Simulation summary

formula  space group  system  functional  result
MnGe2Se4  R-3m, no. 166  -  r2SCAN+rVV10  vibrational free energy (50 K) 25 meV/atom; vibrational free energy (100 K) 20 meV/atom; vibrational free energy (200 K) -2 meV/atom; vibrational free energy (298 K) -36 meV/atom; vibrational free energy (600 K) -184 meV/atom; vibrational free energy (1000 K) -439 meV/atom
Cs2RbGe2Br7  C2/m, no. 12  Ga-for-Ge substitution (Ga_Ge)  r2SCAN+rVV10 with HSE06 band edges  unpaired electrons (charge +1) 0.00; unpaired electrons (charge 0) 1; unpaired electrons (charge -1) 0.00